Calculated properties

Task: estimate the DFT-PBEsol result for Pd7Se2 in P21/c.
Answer: ħω_ph at 50% of cumulative ρ(77 K) 8.5 meV

Q: What does DFT (r2SCAN) give for NiCuAuZn in Pmmm?
A: The ħω_ph at 50% of cumulative ρ(77 K) is 12 meV.

Task: estimate the DFT (r2SCAN) result for Ti3Mn2Ag in P4/mmm.
Answer: ħω_ph at 50% of cumulative ρ(77 K) 15 meV

Q: What does DFT (r2SCAN) give for HoAu3Al7 in R-3c?
A: The ħω_ph at 50% of cumulative ρ(77 K) is 11 meV.

Task: estimate the DFT (r2SCAN) result for YRhGe in Pnma.
Answer: ħω_ph at 50% of cumulative ρ(77 K) 12 meV

Task: estimate the DFT (r2SCAN) result for ScTe2 in Immm.
Answer: ħω_ph at 50% of cumulative ρ(77 K) 9.9 meV

Task: estimate the DFT (r2SCAN) result for PdPtAuIn in Pmmm.
Answer: ħω_ph at 50% of cumulative ρ(77 K) 9.8 meV

Q: What does DFT (r2SCAN) give for TmPdSn in P-62m?
A: The ħω_ph at 50% of cumulative ρ(77 K) is 9.5 meV.

Q: What does DFT (r2SCAN) give for Zr3CN2 in P-3m1?
A: The ħω_ph at 50% of cumulative ρ(77 K) is 21 meV.

Task: estimate the DFT (r2SCAN) result for LaRuGe3 in I4mm.
Answer: ħω_ph at 50% of cumulative ρ(77 K) 14 meV

Task: estimate the DFT (r2SCAN) result for SrPdZn in Pnma.
Answer: ħω_ph at 50% of cumulative ρ(77 K) 9.9 meV

Task: estimate the PBEsol + spin-orbit coupling result for LuZnSn2 in P4/nmm.
Answer: ħω_ph at 50% of cumulative ρ(77 K) 8.1 meV